Crystal; Space group; Theory; Result
SrMnCO2; Pmmm; DFT (r2SCAN); magnetic moment per formula unit 0.00 μB
ScNiCu2; I4/mmm; DFT (r2SCAN); magnetic moment 0.00 μB per formula unit